Simulation summary

Formula  Space group  Functional  Heat capacity Cv at 50 K [J/(mol K)]  Heat capacity Cv at 100 K [J/(mol K)]  Heat capacity Cv at 200 K [J/(mol K)]  Heat capacity Cv at 298 K [J/(mol K)]  Heat capacity Cv at 600 K [J/(mol K)]  Heat capacity Cv at 1000 K [J/(mol K)]
tetragonal PtMg₂  I4/mcm  r²SCAN  19.8  44.1  63.6  69.3  73.5  74.4